Calculated properties

Q: What does r²SCAN give for cubic LuAg2Zn (space group Fm-3m, No. 225)?
A: The magnetic moment is 0.00 μB/formula unit.

Task: estimate the r²SCAN result for pyrochlore Lu2Mn2O7.
Answer: magnetic moment 6.00 μB/formula unit

Task: estimate the r2SCAN+U result for Na10Cu6MgO12 (space group Cm) (remark: the magnetic order is undecided).
Answer: magnetic moment 6.00 μB/formula unit

Task: estimate the GGA-PBEsol result for tetragonal V2MnFe (space group P4/mmm, No. 123).
Answer: magnetic moment 0.52 μB/formula unit

Q: What does HISS give for Mn2C (space group Pnnm) (remark: doubtful)?
A: The magnetic moment is 6.21 μB/formula unit.

Q: What does r2SCAN+rVV10 give for cubic K2Pt (space group Fm-3m, No. 225)?
A: The magnetic moment is 0.00 μB/formula unit.

Q: What does GGA-PBEsol give for orthorhombic PuGa (space group Cmmm, No. 65) (remark: another spin order may be lower)?
A: The magnetic moment is 5.31 μB/formula unit.

Task: estimate the r²SCAN result for orthorhombic TbIr2B2 (space group Fddd, No. 70) (remark: other calculations of this phase find no net moment).
Answer: magnetic moment 5.97 μB/formula unit

Q: What does r²SCAN give for rhombohedral LaY2Fe9 (space group R-3m, No. 166)?
A: The magnetic moment is 19.42 μB/formula unit.

Task: estimate the r²SCAN result for rhombohedral Sr3SiN3 (space group R-3, No. 148).
Answer: magnetic moment 0.00 μB/formula unit

Task: estimate the r²SCAN result for BaSrMg2S4 (space group Cm).
Answer: magnetic moment 0.00 μB/formula unit

Q: What does MVS give for hexagonal HoFe3Cu2 (space group P6/mmm, No. 191) (remark: another spin order may be lower)?
A: The magnetic moment is 11.26 μB/formula unit.